amorphous Ta2O5, Ce on Ta's site, mean over sites
functional: DFT (r2SCAN)
remark: the same calculation in HSE06 failed its lab check; a learned potential made the glass
acceptor ionization energy (-1/0): 0.36 eV
ε(-2/-1) − E$_{v}$: 2.82 eV

Ca2 Ge3 O8 (space group C2/m), N$_{\mathrm{O}}$ center, site 4i at 0.1 0 0.4
functional: r2SCAN with HSE06 band edges
remark: further charges may be stable
acceptor ionization energy (-1/0): 2.08 eV
E$_{c}$ − ε(-1/0): 2.97 eV